Formula  Symmetry  Method  Result
BaSrSb4O12  P2/m  MACE-MPA-0 (machine-learned potential)  volume of the conventional unit cell (18 atoms) 283.2 Å³; volume per atom 15.74 Å³
AgNb2Se4  P3m1  r2SCAN+D4  unit cell volume 150.3 Å³; number of formula units Z 1
Cr2Fe3Sn3  Pmmm  PBEsol  unit cell volume (Z = 1) 118.5 Å³
Sb2Al2N3P  P3m1  HSE06  unit-cell volume 122.1 Å³; number of formula units Z 1
Y2OSeF2  R-3m  HSE06  volume of the conventional unit cell (hexagonal axes, 36 atoms) 559.9 Å³
CsKAg2ZrS4  P2  r2SCAN  cell volume 255.4 Å³; number of formula units Z 1
WMnFeAl  F-43m  r2SCAN  cell volume (Z = 4) 196.8 Å³
CuGeC  P3  r2SCAN  conventional cell volume 1067 Å³; number of formula units Z 24
SrAs3  C2/m  r2SCAN+rVV10  unit cell volume 808.6 Å³; number of formula units Z 8
CuGeI3  P3m1  r2SCAN+rVV10  unit cell volume (Z = 1) 160.2 Å³
Li2RhGa  F-43m  PET-OMAD-S (machine-learned potential)  cell volume V 206.5 Å³; number of formula units Z 4
InPO2  R-3m  optB86b-vdW  volume of the unit cell (hexagonal axes, Z = 3) 169.2 Å³
BaBe2As2  P-3m1  r2SCAN  conventional cell volume 103.6 Å³; number of atoms in the cell 5
RbPSe6  Pca2_1  PBEsol  unit cell volume (32 atoms) 900.5 Å³; volume per atom 28.14 Å³
V5In4  I4/mmm  PET-OMat-S (machine-learned potential)  volume of the unit cell (18 atoms) 312.3 Å³; volume per atom 17.35 Å³
RbGdO2  R-3m  r2SCAN  cell volume V (hexagonal axes, 12 atoms) 212.6 Å³
Al4PAs3  Cm  rSCAN  cell volume 355.5 Å³; number of atoms in the cell 16; volume per atom 22.22 Å³
CuCr2SnO6  R3  SevenNet-0 (machine-learned potential)  conventional cell volume (hexagonal axes, 30 atoms) 331.6 Å³; volume per atom 11.05 Å³
Rb2AuF6  C2/m  r2SCAN  unit-cell volume (Z = 2) 301.0 Å³
Ti4NbN4  I4/m  r2SCAN  cell volume (Z = 2) 191.9 Å³
ScCu5  P6/mmm  PBEsol  unit-cell volume 80.86 Å³; number of formula units Z 1
Sr2SBr2  C2/m  HSE06+D3  unit cell volume (Z = 2) 331.5 Å³
MgSnO3  C2/m  PBEsol  unit cell volume 237.1 Å³; number of atoms in the cell 20
Na2MnH6  Fm-3m  LDA  volume of the conventional unit cell 357.1 Å³; number of formula units Z 4